First-principles data

* MgNiO2 (P4/mmm, No. 123), temperature: 300, grain: 20: Boltzmann equation in the hybrid HSE06 (remark: without scattering by spins) mean phonon thermal conductivity at room temperature from Boltzmann transport with the HSE06 hybrid functional 43.14 W m⁻¹ K⁻¹, HSE06 Boltzmann-transport lattice thermal conductivity κl along the poorest-conducting direction at room temperature 40.66 W m⁻¹ K⁻¹, κL anisotropy (max/min) at room temperature from the HSE06 phonon BTE 1.09, κl,avg (HSE06, T = 300 K, grain size 20 nm) 11.0 W m⁻¹ K⁻¹